Simulation summary

ordered Cd0.8Zn0.2S (space group R3m) was studied in r2SCAN with spin–orbit coupling, where its undoped Seebeck coefficient α at 900 K (scattering rate ∝ DOS) equals -886 μV K⁻¹.
Ga2Te5 (digallium pentatelluride) (space group I4/m) was studied in HSE06 with spin–orbit coupling, where its undoped Seebeck coefficient α at 900 K (scattering rate ∝ DOS) equals -614 μV K⁻¹.
β-silver bismuth selenide was studied in r2SCAN with spin–orbit coupling (remark: The undoped crystal's own electrons and holes change the coefficient by 10 μV/K or more up to 10¹⁸ per cm³ at 300 K, up to 10¹⁹ at 600 K and up to 10²⁰ at 900 K, and the second set's often at heavier doping and lower temperature too. Those values hang on the gap, and on giving electrons and holes the same relaxation time. r2SCAN usually makes a gap too narrow. HSE06 gives these bands a gap of 0.38 eV), where its undoped Seebeck coefficient α at 300 K (scattering rate ∝ DOS) equals -315 μV K⁻¹, its undoped Seebeck coefficient α at 600 K (scattering rate ∝ DOS) equals -155 μV K⁻¹ and its undoped Seebeck coefficient α at 900 K (scattering rate ∝ DOS) equals -86 μV K⁻¹.